GFN1-xTB (tight binding) run on WS3 (tungsten trisulfide) (P6/mmm) finished: volume of the unit cell (Z = 3) = 331.6 Å³, volume per atom = 27.63 Å³
r²SCAN+rVV10 run on Rb2SnTe5 (I4/mcm) finished: volume of the unit cell (Z = 4) = 1168 Å³
HSE06 run on In2Al2NAs3 (Amm2) finished: volume of the unit cell = 347.3 Å³, number of formula units Z = 2
PET-OMAD-S (machine-learned potential) run on BaCaS2 (P4/mmm) finished: volume of the unit cell = 111.1 Å³, number of formula units Z = 1
PBEsol run on In3Al3P2As4 (P3m1) finished: volume of the unit cell = 294.7 Å³, number of formula units Z = 1
r²SCAN+U run on LiCo2MnO4 (P-1) finished: volume of the unit cell (Z = 1) = 74.72 Å³
LDA run on ZrS2 (zirconium disulfide) (R-3m) finished: volume of the unit cell (hexagonal axes) = 195.4 Å³, number of formula units Z = 3
r2SCAN run on W2P (Pnma) finished: volume of the unit cell = 178.3 Å³, number of formula units Z = 4, volume per atom = 14.86 Å³
r2SCAN run on AlGe2O5(OH) (P-1) finished: volume of the unit cell (Z = 2) = 226.4 Å³
r2SCAN run on Li3Cu (Fm-3m) finished: volume of the unit cell (Z = 4) = 241.8 Å³
SevenNet-0 (machine-learned potential) run on YCo4Ga (F-43m) finished: volume of the unit cell = 331.5 Å³, number of atoms in the cell = 24, volume per atom = 13.81 Å³
r2SCAN run on Zr3Co39Ga38 (P4) finished: volume of the unit cell = 970.4 Å³, number of formula units Z = 1, volume per atom = 12.13 Å³
r2SCAN run on double perovskite La2MgSnO6 finished: volume of the unit cell = 259.4 Å³, number of atoms in the cell = 20
PET-OMat-S+D3(BJ) (machine-learned potential) run on LuCuPI (P3m1) finished: volume of the unit cell (4 atoms) = 100.4 Å³
r2SCAN run on TiPdAl (P63/mmc) finished: volume of the unit cell = 91.27 Å³, number of formula units Z = 2
LDA run on Sc3LiAl2 (P4/mmm) finished: volume of the unit cell = 111.9 Å³, number of formula units Z = 1, volume per atom = 18.66 Å³
PBEsol run on K4PbP2 (R-3m) finished: volume of the unit cell (hexagonal axes) = 777.0 Å³, number of formula units Z = 3
r2SCAN run on K3Mg(CO3)(PO4) (Pmmn) finished: volume of the unit cell (26 atoms) = 357.0 Å³
SevenNet-0 (machine-learned potential) run on Ba2CaTaO6 (C2/m) finished: volume of the unit cell = 317.3 Å³, number of formula units Z = 2, volume per atom = 15.87 Å³
PBE run on hexagonal close-packed aluminum finished: volume of the unit cell (2 atoms) = 33.25 Å³
HSE06 run on K2MnCl6 (potassium hexachloromanganate(IV)) (Fm-3m) finished: volume of the unit cell (36 atoms) = 953.3 Å³
PBEsol run on ordered Zn0.5Hg0.5S (Pmn21) finished: volume of the unit cell = 176.9 Å³, number of atoms in the cell = 8, volume per atom = 22.12 Å³
r2SCAN run on Ba4In6O13 (Iba2) finished: volume of the unit cell = 1453 Å³, number of formula units Z = 4, volume per atom = 15.79 Å³
PBE run on RuIr (R-3m) finished: volume of the unit cell (hexagonal axes) = 84.86 Å³, number of atoms in the cell = 6
PET-OMAD-S (machine-learned potential) run on trigonal tellurium (P3121) finished: volume of the unit cell = 95.56 Å³, number of atoms in the cell = 3
WC run on zincblende SnGe finished: volume of the unit cell = 228.1 Å³, number of formula units Z = 4
HSE06 run on MoNb2CN2 (I4/mmm) finished: volume of the unit cell (12 atoms) = 126.3 Å³
PBEsol run on HfGe2SiO8 (Immm) finished: volume of the unit cell = 238.5 Å³, number of atoms in the cell = 24
TM run on IrB (P4/nmm) finished: volume of the unit cell = 42.11 Å³, number of formula units Z = 2, volume per atom = 10.53 Å³
MACE-MPA-0 (machine-learned potential) run on BiSbV2O8 (Pnc2) finished: volume of the unit cell (24 atoms) = 332.0 Å³
r²SCAN+D3(BJ) run on pyrite-type cadmium peroxide finished: volume of the unit cell = 148.6 Å³, number of atoms in the cell = 12, volume per atom = 12.38 Å³
r2SCAN run on AgAu5In2 (C2) finished: volume of the unit cell = 589.3 Å³, number of formula units Z = 4